Simulation summary

r2SCAN run on Sc6GaN6 in P4/nmm, No. 129 finished: formation energy from the elements = -1.94 eV/atom
WC run on TiPtNiHg in I-4m2, No. 119 finished: formation energy from the elements = -0.39 eV/atom